{"formula": "MnCN2", "sg": "R-3m, #166", "xc": "r²SCAN with spin-orbit coupling in second variation", "orbital moment of the most magnetic atom in r2SCAN [μB]": 0.000}
{"formula": "Mn4PbSb3", "sg": "P-6m2", "xc": "r²SCAN with spin-orbit coupling in second variation", "orbital moment of the most magnetic atom in r2SCAN [μB]": 0.018}
{"formula": "Co2CuGe2", "sg": "Pmma, #51", "xc": "r²SCAN with spin-orbit coupling in second variation", "orbital moment of the most magnetic atom in r2SCAN [μB]": 0.025}